First-principles data

1. hexagonal LiTcO$_{4}$·3H$_{2}$O (P6$_{3}$mc): r2SCAN+rVV10 average atomic basin volume of lithium from Bader analysis 3.0 Å³, average atomic basin volume of technetium from Bader analysis 11.1 Å³, average atomic basin volume of oxygen from Bader analysis 16.3 Å³, average atomic basin volume of hydrogen from Bader analysis 1.9 Å³
2. triclinic C$_{15}$H$_{10}$O$_{2}$ (P$\bar{1}$): r2SCAN+rVV10 average atomic basin volume of carbon from Bader analysis 10.5 Å³, average atomic basin volume of hydrogen from Bader analysis 6.2 Å³, average atomic basin volume of oxygen from Bader analysis 15.9 Å³
3. C12H20OS4 (P-1): r2SCAN+rVV10 average atomic basin volume of carbon from Bader analysis 8.6 Å³, average atomic basin volume of hydrogen from Bader analysis 6.3 Å³, average atomic basin volume of oxygen from Bader analysis 17.8 Å³, average atomic basin volume of sulfur from Bader analysis 23.2 Å³
4. Cr4Al13Si4 (F-43m): r²SCAN average atomic basin volume of chromium from Bader analysis 18.9 Å³, average atomic basin volume of aluminum from Bader analysis 11.9 Å³, average atomic basin volume of silicon from Bader analysis 22.0 Å³
5. C15H12N2O4S (P-1): r2SCAN+rVV10 average atomic basin volume of carbon from Bader analysis 9.0 Å³, average atomic basin volume of hydrogen from Bader analysis 5.7 Å³, average atomic basin volume of oxygen from Bader analysis 14.2 Å³, average atomic basin volume of nitrogen from Bader analysis 17.2 Å³, average atomic basin volume of sulfur from Bader analysis 24.5 Å³
6. tetragonal AgZn$_{2}$MnS$_{4}$ (I$\bar{4}$2m): r²SCAN average atomic basin volume of silver from Bader analysis 21.0 Å³, average atomic basin volume of zinc from Bader analysis 13.1 Å³, average atomic basin volume of manganese from Bader analysis 13.1 Å³, average atomic basin volume of sulfur from Bader analysis 26.1 Å³
7. orthorhombic Mg$_{3}$Cu$_{5}$ (Cmmm): r²SCAN average atomic basin volume of magnesium from Bader analysis 5.6 Å³, average atomic basin volume of copper from Bader analysis 19.1 Å³
8. orthorhombic LaTaPt$_{2}$Sn$_{2}$ (Pmn2$_{1}$): r²SCAN average atomic basin volume of lanthanum from Bader analysis 22.0 Å³, average atomic basin volume of tantalum from Bader analysis 16.3 Å³, average atomic basin volume of platinum from Bader analysis 26.6 Å³, average atomic basin volume of tin from Bader analysis 24.5 Å³